Calculated properties

[LAK] PbCr2GeO6 (P4mm) (remark: another spin order may be lower): total magnetic moment per formula unit = 4.0 μB
[rev-vdW-DF2] Ag2PdTiO6 (C2/m): total magnetic moment = 0.00 μB per formula unit
[vdW-DF3-opt2] NbCo3 (P6_3mc): magnetic moment = 1.86 μB/formula unit
[r2SCAN+U] LiFe(SO4)F (P-1) (remark: the magnetic order is undecided): magnetic moment = 1.00 μB per formula unit